First-principles data

Calculations on NpMnCuS4 (#74) with HSE06 yield a computed bandgap E_g for a single spin orientation of 2.18 eV. Calculations on C16H11FO4 (#2) with r2SCAN+rVV10 yield an effective mass of holes at 5° to the bc-plane normal of 4.3 m0, an effective hole mass 4° away from the [01−1] direction of 26 m0 and an effective hole mass at 24 degrees from the direction perpendicular to the a–c plane of 48 m0.